Zn2Ga6Sn (P4/mmm) was studied in r2SCAN, where its unscreened plasma energy of the conduction electrons equals 9.60 eV, its minimum unscreened plasma energy over polarizations equals 8.28 eV, its ħω of the lowest plasmon equals 13.48 eV, its −Re(ε)/Im(ε) at a wavelength of 633 nm equals 2.1, its absorptance averaged over the solar spectrum in the opaque limit equals 10 % and its visible transmittance T_vis at a film thickness of 10 nm equals 9 %. Within r2SCAN + SOC, n-type conduction in Ba2PbUO6 (Fm-3m) (remark: The undoped crystal's own electrons and holes change the coefficient by 10 μV/K or more up to 10¹⁹ per cm³ at 600 K and up to 10²⁰ at 900 K, and the second set's often at heavier doping and lower temperature too. Those values, of which some even have their sign reversed, hang on the gap, and on giving electrons and holes the same relaxation time. r2SCAN usually makes a gap too narrow. HSE06 gives these bands a gap of 2.46 eV; The electrons are so heavy that they may hop rather than move in bands, which the calculation assumes) is found to have a Seebeck coefficient at 900 K and a carrier concentration of 1e+18 cm⁻³ of 716 μV K⁻¹, a Seebeck coefficient at 900 K and a carrier concentration of 1e+19 cm⁻³ of 780 μV K⁻¹, a Seebeck coefficient at 900 K and a carrier concentration of 1e+20 cm⁻³ of 107 μV K⁻¹ and a Seebeck coefficient at 900 K and a carrier concentration of 1e+21 cm⁻³ of -217 μV K⁻¹. Within r2SCAN, Sm2SiO4Te (Pbcm) (at 600 K) is found to have a κ_L along a of 1.5 W m⁻¹ K⁻¹, a b-axis lattice thermal conductivity of 1.8 W m⁻¹ K⁻¹ and a κ_L,c of 1.2 W m⁻¹ K⁻¹. Within r2SCAN+rVV10, Ba3ThTe7 (Imm2) is found to have an atomic volume of 38.4 Å³ per atom. Within HSE06, a chemically disordered alloy of MoO0.128S1.872 (R3m) is found to have a bandgap calculated with spin–orbit coupling (SOC) of 1.43 eV, a lowest direct bandgap E_g^dir at the computed k-points of 2.17 eV and a calculated E_g bowing factor of -0.43 eV. TaP4S6Cl5 (P-1) was studied in HSE06, where its calculated energy gap equals 2.98 eV. Within r2SCAN shifted to the HSE06 gap, hafnon (hafnium(IV) silicate) is found to have an index of refraction at 589 nm for light polarized perpendicular to the c-axis of 1.86 and a refractive index along the c axis at 589 nm of 1.92. the Ag/GaSb(110) contact was studied in r2SCAN with HSE06 band edges (remark: this method failed a lab check: a barrier's change between two contacts on one III–V crystal; this method failed a lab check: a barrier's change between two nitrides or other such compounds on Si or Ge), where its E_c − E_F at the interface equals 0.414 eV and its E_F − E_v at the interface equals 0.123 eV. As measured, Ag on GaSb has a Schottky barrier for electrons of 0.45 eV (300 K, n-type; average where reported values spread). Within r2SCAN+rVV10, C14H16N14Zn (C2/m) is found to have a theoretical density of 1.57 g/cm3. Within r2SCAN, the 121Sb Mössbauer spectrum of La2SbO5F (P21/c) is found to have a Sb Mössbauer shift δ (w.r.t. InSb) of 7.91 mm/s, a Sb quadrupole coupling constant of -2.81 mm/s, an antimony electric field gradient (V_zz) of 6.40 ×10²¹ V/m² and an electric field gradient asymmetry η at the antimony nucleus of 0.12. Within r2SCAN, Sc8Co2Ru (C2/m) is found to have a ⟨q_Bader⟩(Sc) of 1.17 e, a ⟨q_Bader⟩(Co) of -2.98 e and a ⟨q_Bader⟩(Ru) of -3.42 e. Within PET-OMat-S (machine-learned potential), SrCaNI (R-3m) is found to have a c44 of 22.12 GPa, a polycrystalline Poisson's ratio ν (Hill average) of 0.252, a polycrystalline longitudinal sound velocity of 4.282 km/s, an isotropic aggregate V_S of 2.466 km/s and a Debye temperature derived from elastic moduli of 277.8 K. Within r2SCAN, Hf4SnC2P (P-6m2) is found to have an average QTAIM atomic volume of Hf of 13.0 Å³, an average QTAIM atomic volume of Sn of 28.1 Å³, an average QTAIM atomic volume of C of 14.6 Å³ and an average QTAIM atomic volume of P of 20.9 Å³. SmAsSe (P4/nmm) was studied in r2SCAN, where its arsenic electric field gradient (V_zz) equals -35.3 ×10²¹ V/m², its electric field gradient asymmetry η at the arsenic nucleus equals 0.00, its magnitude of C_Q(As) equals 266 MHz, its frequency of the uppermost As NQR line equals 133 MHz, its selenium electric field gradient (V_zz) equals -3.90 ×10²¹ V/m² and its electric field gradient asymmetry η at the selenium nucleus equals 0.00. Within r2SCAN, Ca3AsClBr2 (P4/mmm) is found to have a total (electronic + ionic) dielectric constant of 10.2. Within r2SCAN+rVV10 with HSE06 band edges, an As antisite on the Ga site in ordered GaSb0.75As0.25 (I-42m) (remark: further charges may be stable) is found to have an E_ZPL (electron capture, initial charge +1) of 0.47 eV, a Franck-Condon shift d_FC for capture of an electron by a center of charge +1 of 0.10 eV, a mean energy of the phonons coupled to electron capture by a center of charge +1 of 20 meV, a Huang–Rhys factor S (lower bound, electron capture, q = +1) of 5.2, a classical electron capture barrier for charge state +1 of 0.32 eV and a PL band maximum ħω_max for radiative capture of a CBM electron in charge state +1 of 0.36 eV. Sc3Ni20B6 (Fm-3m) was studied in r2SCAN, where its ε_2 at 3 eV excluding the intraband (Drude) term equals 15 and its ε_2 at 5 eV excluding the intraband (Drude) term equals 6.9. ScFeNiGe2 (I-4m2) was studied in r2SCAN + SOC, where its magnetocrystalline anisotropy coefficient equals -1.08 MJ/m³ and its anisotropy energy E_ani equals -0.51 meV per magnetic atom. Within SOGGA, a neutral Te-on-W antisite in W2TiMoTe8 (P1) (24-atom cell) is found to have a N(E) within ~0.4 eV of E_F of 0.634 states/eV per atom. C4H5NO4S (P-1) (+3% equibiaxial strain in (001)) was studied in HSE06+D3, where its calculated energy gap equals 5.04 eV. Within r2SCAN+rVV10, C26H39Cl2N2O4Y (C2) is found to have a B_0 of 12 GPa. A substitutional Li impurity at the Zn site in ordered Cd0.2Zn0.8O (I-4m2) (on the 4e position, fractional coordinates 0, 0, 0.2) was studied in r2SCAN with HSE06 band edges (remark: further charges may be stable), where its charge-state transition level (0/−) referenced to the VBM equals 0.33 eV and its charge-state transition level (0/−) under the CBM equals 1.56 eV. Within PBEsol, Ag5Si (C2/m) is found to have an atomic volume of 16.3 Å³ per atom. AmPN3 (C2221) was studied in r2SCAN, where its atomic volume equals 13.2 Å³ per atom. Within r2SCAN, LaFeAl11 (C2/m) is found to have a plasma energy ħω_p of 3.80 eV, a root-mean-square Fermi velocity of 4.94 ×10⁵ m/s, a bulk resistivity × electron mean free path of 18.6 ×10⁻¹⁶ Ω m², a ħω_p,min of 2.93 eV, a largest principal value of ω_p of 4.37 eV and a ρλ along the most favorable axis of 14.7 ×10⁻¹⁶ Ω m². Within r2SCAN, MnRh2TeO8 (P2/m) is found to have an a-axis length of 4.477 Å, a lattice constant b of 6.130 Å and a c-axis lattice parameter of 4.585 Å. Within r2SCAN with the gap of HSE06, with independent particles, α-PbO2-type tin(IV) oxide is found to have a largest principal refractive index at 450 nm of 2.05. TlInPaBr6 (P-31c) was studied in r2SCAN+rVV10, where its energy separation to the next valence band of the same spin equals 0.00 eV and its energy distance to the opposite-spin VBM equals 1.18 eV. Within r2SCAN shifted to the HSE06 gap, La2SnO5 (Pnma) is found to have a n_∞ of 1.97, a clamped-ion dielectric permittivity ε(∞) of 3.88, a refractive index at a wavelength of 589 nm of 2.01, a long-wavelength Δn of 0.023, a birefringence (λ = 589 nm) of 0.024 and an Abbe's number of 36. ordered TaTe0.5S1.5 (Imm2) was studied in r2SCAN+rVV10, where its ε_2 at 3 eV excluding the intraband (Drude) term equals 5.5 and its ε_2 at 5 eV excluding the intraband (Drude) term equals 11. Within r2SCAN+rVV10, Li2SrI4 (Pnma) is found to have a net spin moment of 0.00 μ_B/atom. Within r2SCAN, GdYO2 (P63/mmc) (remark: metallic, and in good metals electrons carry most of the heat) is found to have a K/G of 2.07, a longitudinal wave velocity of 5.33 km/s, a transverse acoustic velocity of 2.89 km/s, an average sound speed v_avg of 3.22 km/s, a Debye temperature θ_D of 364 K and a κ_ph,min of 0.89 W m⁻¹ K⁻¹.